DFT results

DFT-r2SCAN predicts that half-Heusler TaRuSb has a mean on-site interatomic force constant (IFC) for Ta of 228 N/m, a mean on-site interatomic force constant (IFC) for Ru of 271 N/m and a mean on-site interatomic force constant (IFC) for Sb of 214 N/m. DFT-r2SCAN gives amorphous Mo57W43 (remark: a learned potential made the glass; some cells are partly ordered) a harmonic phonon specific heat at 500 K of 0.183 J g⁻¹ K⁻¹ and a harmonic phonon specific heat at 600 K of 0.184 J g⁻¹ K⁻¹. HISS predicts that MoMnGaC (P6$_{3}$mc) has a max. atomic spin moment m$_{s}$ of 3.405 μB. r2SCAN+rVV10 with HSE06 band edges predicts that cubic zinc sulfide (110) with a NbAu$_{2}$ (10$\bar{1}$0) overlayer (remark: this method failed a lab check: a barrier's change between two metals on one substrate) has a Schottky barrier Φ$_{n}$ of 1.33 eV and a Schottky barrier Φ$_{p}$ of 2.08 eV. r2SCAN+U+rVV10 gives Rb$_{3}$Mn$_{2}$Br$_{7}$ (I4/mmm) a modulus of elasticity in shear of 10.0 GPa, an E of 26.4 GPa, a Poisson's ratio σ of 0.32, a density ρ of 3.96 g/cm3, a K of 23.9 GPa and a universal anisotropy factor A$_{U}$ of 1.1. r2SCAN+rVV10 with HSE06 band edges predicts that HoNiSb (100) with an iron (100) overlayer (remark: this method failed a lab check: a barrier's change between two metals on one substrate; 4f levels left out) has a Schottky barrier Φ$_{n}$ of 0.16 eV and a Schottky barrier Φ$_{p}$ of 0.26 eV. DFT-r2SCAN gives SrCo$_{2}$Ga$_{2}$ (Fddd) an E$_{f}$ of -0.15 eV atom⁻¹. r2SCAN+rVV10 gives C$_{5}$H$_{12}$F$_{5}$N$_{2}$P (Cc) a number of 2p electrons per carbon atom in filled states of 3.0, a DOS-weighted average of E − E$_{VBM}$ over occupied C 2p states of -5.04 eV, a number of 1s electrons per hydrogen atom in filled states of 0.7, a DOS-weighted average of E − E$_{VBM}$ over occupied H 1s states of -5.11 eV, a number of 3p electrons per phosphorus atom in filled states of 1.0 and a DOS-weighted average of E − E$_{VBM}$ over occupied P 3p states of -7.88 eV. r2SCAN + SOC gives conduction-band electrons in monoclinic LiVO$_{3}$ (C2/c) (remark: The electrons are so heavy that they may hop rather than move in bands, which the calculation assumes) a S (300 K, doping 1e+18 cm⁻³) of -735 μV/K, a S (300 K, doping 1e+19 cm⁻³) of -537 μV/K, a S (300 K, doping 1e+20 cm⁻³) of -339 μV/K and a S (300 K, doping 1e+21 cm⁻³) of -148 μV/K. DFT-r2SCAN predicts that Nb$_{2}$Ru$_{3}$Sn$_{2}$ (R3m) has a centroid of the Nb-projected phonon DOS of 180 cm⁻¹, a centroid of the Ru-projected phonon DOS of 185 cm⁻¹ and a centroid of the Sn-projected phonon DOS of 159 cm⁻¹. DFT-r2SCAN gives Ti2ZnB2 (Cmmm) a maximum ρλ over the transport axes of 21.5 ×10⁻¹⁶ Ω m². DFT-r2SCAN predicts that ScRhPtCu (F-43m) has a σ$_{abs}$/V for a small spherical nanoparticle in water at λ = 400–700 nm of 16 μm²/μm³ and a σ$_{abs}$/V for a small spherical nanoparticle in water at λ = 700–1350 nm of 4.1 μm²/μm³. DFT-r2SCAN predicts that HfNb$_{5}$C$_{6}$ (C2/m) has an elastic tensor component C$_{44}$ of 233 GPa, an elastic tensor component C$_{55}$ of 237 GPa, an elastic tensor component C$_{66}$ of 204 GPa, an elastic tensor component C$_{15}$ of -39.1 GPa, an elastic tensor component C$_{25}$ of 36.2 GPa and an elastic tensor component C$_{35}$ of 2.6 GPa. DFT-r2SCAN predicts that BaMg$_{2}$AgGa (I4mm) has a V$_{zz}$ at the Ba nucleus of 6.38 ×10²¹ V/m², an asymmetry parameter of the electric field gradient at Ba of 0.00, a magnitude of C$_{Q}$(Ba) of 36.4 MHz, a highest-frequency Ba NQR line of 18.2 MHz, a V$_{zz}$ at the Mg nucleus of -1.17 ×10²¹ V/m² and an asymmetry parameter of the electric field gradient at Mg of 0.46. DFT-r2SCAN predicts that Lu$_{3}$Y$_{5}$O$_{12}$ (P1) has a static ε$_{r}$ of 12.8. HSE06 + SOC gives mobile holes (h⁺) in Cu$_{4}$Mo$_{5}$O$_{17}$ (P$\bar{1}$) (remark: The holes are so heavy that they may hop rather than move in bands, which the calculation assumes) a max. power factor/τ (T = 300 K) of 3.3 ×10¹⁰ W/(m K² s), a max. power factor/τ (T = 600 K) of 3.6 ×10¹⁰ W/(m K² s) and a max. power factor/τ (T = 900 K) of 3.6 ×10¹⁰ W/(m K² s).